## Ag1 Ga4 Sc5 (space group P4/mmm)
r2SCAN results
resistivity times mean free path along worst axis: 55.1 ×10⁻¹⁶ Ω m²

## Fe4 Ga3 Ti2 (space group P3̄m1)
r2SCAN results
resistivity times mean free path along worst axis: 25.7 ×10⁻¹⁶ Ω m²

## Al3 Co1 Sc1 (space group Pnma)
r2SCAN results
resistivity times mean free path along worst axis: 38.5 ×10⁻¹⁶ Ω m²

## Eu1 Mn1 O1 Te2 (space group C2/m)
r2SCAN results
resistivity times mean free path along worst axis: 44.5 ×10⁻¹⁶ Ω m²
spin polarisation of current: 25 %

## Cu1 Hf2 Zn3 (space group Fmmm)
r2SCAN results
resistivity times mean free path along worst axis: 14.2 ×10⁻¹⁶ Ω m²

## Ca2 N2 Sn3 Sr5 (space group Cmmm)
r2SCAN results
resistivity times mean free path along worst axis: 417 ×10⁻¹⁶ Ω m²

## C1 Ti2 (space group P3̄m1)
r2SCAN results
resistivity times mean free path along worst axis: 24.9 ×10⁻¹⁶ Ω m²

## Ga2 Rh2 Sr3 (space group Pbcm)
r2SCAN results
resistivity times mean free path along worst axis: 57.9 ×10⁻¹⁶ Ω m²

## Ga3 Pt1 Y1 (space group I4mm)
r2SCAN results
resistivity times mean free path along worst axis: 14.6 ×10⁻¹⁶ Ω m²

## Au2 Ni1 Zn4 (space group I4/mmm)
r2SCAN results
resistivity times mean free path along worst axis: 9.21 ×10⁻¹⁶ Ω m²

## Ca3 Mg9 Zn2 (space group Immm)
r2SCAN results
resistivity times mean free path along worst axis: 17.3 ×10⁻¹⁶ Ω m²

## Mn1 Pt1 Ti2 (space group P4/mmm)
r2SCAN results
resistivity times mean free path along worst axis: 9.79 ×10⁻¹⁶ Ω m²
spin polarisation of current: 35 %